DFT results

orthorhombic YOF (Pnma) by r²SCAN → yttrium electric field gradient (Vzz) 4.20 ×10²¹ V/m², Y-site field-gradient asymmetry parameter 0.92, oxygen electric field gradient (Vzz) -0.68 ×10²¹ V/m², O-site field-gradient asymmetry parameter 0.25, magnitude of the O quadrupole coupling constant 0.423 MHz, highest O NQR frequency 0.125 MHz
orthorhombic ordered Ba0.5Sr1.5Si (Pmc2_1), valence-band holes by r2SCAN+SOC (remark: The undoped crystal's own electrons and holes change the coefficient by 10 μV/K or more up to 10¹⁹ per cm³ at 600 K and up to 10²⁰ at 900 K, and the second set's often at heavier doping and lower temperature too. Those values, of which some even have their sign reversed, hang on the gap, and on giving electrons and holes the same relaxation time. r2SCAN usually makes a gap too narrow. HSE06 gives these bands a gap of 0.56 eV) → Seebeck coefficient S at T = 900 K and doping concentration 1e+18 cm⁻³ -116 μV/K, Seebeck coefficient S at T = 900 K and doping concentration 1e+20 cm⁻³ 228 μV/K, Seebeck coefficient S at T = 900 K and doping concentration 1e+21 cm⁻³ 109 μV/K